Calculated properties

r2SCAN+rVV10 run on monoclinic PtInTe4 [C2/m] finished: interband ε2 (3 eV) = 14, interband ε2 (5 eV) = 6.8
DFT-r2SCAN run on trigonal cuprous phosphate [P-3m1] finished: field gradient Vzz (Cu) = 4.82 ×10²¹ V/m², field gradient's asymmetry (Cu) = 0.64, quadrupole coupling size (Cu) = 25.6 MHz, highest NQR line (Cu) = 13.7 MHz, field gradient Vzz (P) = -1.20 ×10²¹ V/m², field gradient's asymmetry (P) = 0.00
DFT-HSE06 run on 4H-SiC [P63mc], Ti on Si's site next to a vacancy of C finished: transition level above valence band (-1/-2) = 2.41 eV, transition level below conduction band (-1/-2) = 0.73 eV
DFT-PBEsol run on orthorhombic SnGeSi2O8 [Immm] finished: bulk modulus = 248 GPa
DFT-r2SCAN run on orthorhombic Ca2PdO4 [Pbam], (120) facet, outermost layer a half layer of Pd, subsurface O finished: work function = 4.97 eV
r2SCAN+rVV10 with HSE06 band edges run on orthorhombic palladium(II) iodate [Pbca], O_i finished: transition level above valence band (-1/-2) = 1.93 eV, transition level below conduction band (-1/-2) = 0.92 eV
DFT-PBEsol run on L12 YPd3 [Pm-3m] finished: bulk modulus = 146 GPa
DFT-r2SCAN run on tetragonal ZrPtCuSi2 [I-4m2] finished: volume = 15.1 Å³/atom
DFT-r2SCAN run on trigonal Ti4CSb2P [P-3m1] finished: bulk modulus = 135 GPa
r2SCAN+rVV10 with HSE06 band edges run on I-4 ZnGa2Se4(100) on top of P4mm BaTiO3(100) finished: valence offset (film less substrate) = 0.0492 eV, conduction offset (film less substrate) = -0.807 eV
DFT-HSE06 run on tetragonal lithium aluminium oxide [I-42d] finished: calculated smallest direct gap = 7.148 eV
DFT-PBEsol run on tetragonal Ta2Fe3Al [P4/mmm] finished: density = 11.68 g/cm³, mean distance to the nearest neighbour = 2.567 Å, lattice constant a = 2.989 Å, lattice constant c = 8.853 Å, mean distance from the Ta site to its 14 nearest neighbours = 2.760 Å